Computed values

r2SCAN+rVV10 gives Ag2SnSe3 in Cc, No. 9 a net magnetic moment per f.u. of 0.00 μ_B. r2SCAN+rVV10 gives KZn2Bi2 in I4/mmm a net magnetic moment per f.u. of 0.00 μ_B. r2SCAN+rVV10 predicts that Cs2NbOCl5 in I4mm, No. 107 has a net magnetic moment per f.u. of 0.00 μ_B. r2SCAN+U gives CsMo2F7 in P4/mmm, No. 123 a net magnetic moment per f.u. of 0.00 μ_B. DFT (r2SCAN) gives Co3S8 in R-3, No. 148 a net magnetic moment per f.u. of 1.00 μ_B. DFT (r2SCAN) predicts that MnCuGa in Imma has a net magnetic moment per f.u. of 0.00 μ_B. DFT (r2SCAN) predicts that Co4MnSe4 in R3m has a net magnetic moment per f.u. of 5.00 μ_B. DFT (r2SCAN) gives gamma-TiH in P42/mmc, No. 131 a net magnetic moment per f.u. of 0.00 μ_B.